Crystal & Space group & Theory & Remark & Net moment [μB/formula unit] \\
\hline
SrPd2As2 & No. 139 & r2SCAN+rVV10 & - & 0.00 \\
PrPd2Al & No. 62 & DFT-r2SCAN & 4f moments left out & 0.00 \\
Ba2PdInO6 & No. 225 & DFT-r2SCAN & - & 1.0 \\
MoSb2O6 & Fmm2 & r2SCAN+rVV10 & - & 0.00 \\
La6W7O30 & No. 148 & r2SCAN+U & - & 0.00 \\
Sc4GaS3 & R-3m & DFT-r2SCAN & - & 0.00 \\
HfTa7WCu & No. 129 & DFT-r2SCAN & - & 0.00 \\
GdMg3Hg4 & No. 229 & DFT-r2SCAN & - & 7.74 \\
Ag2SnTe2Se & No. 9 & DFT-r2SCAN & - & 0.00 \\
C8H22MnSi2 & P-1 & r2SCAN+rVV10 & - & 0.00 \\
ScCu2Ga3 & No. 191 & DFT-r2SCAN & - & 0.00 \\
KAgO2 & No. 74 & r2SCAN+rVV10 & - & 0.00 \\
Fr2VI6 & No. 166 & r2SCAN+U+rVV10 & - & 1.33 \\
C20Sb3O2F5 & No. 2 & r2SCAN+rVV10 & - & 0.00 \\
BaFeCuH6 & No. 216 & DFT-r2SCAN & - & 0.00 \\
Fe7Sn & No. 139 & DFT-PBEsol & another spin order may be lower & 15.75 \\
CrMoPt6 & P-6m2 & LDA (VWN) & another spin order may be lower & 2.72 \\
Rh2WO6 & No. 162 & r2SCAN+U & - & 0.00 \\
Ni2MnTeO6 & No. 146 & DFT-r2SCAN & - & 1.0 \\
MnCr2TaO8 & No. 65 & DFT-PBEsol & not the ground state & 7.92 \\
TiMnAs & No. 62 & DFT-r2SCAN & - & 2.06 \\
Nb4VZnSb2 & I4/mcm & DFT-r2SCAN & - & 0.00 \\
Fe8N3 & No. 5 & DFT-r2SCAN & - & 0.00 \\
Cr(BF4)F2 & No. 160 & r2SCAN+U & the magnetic order is undecided & 1.00 \\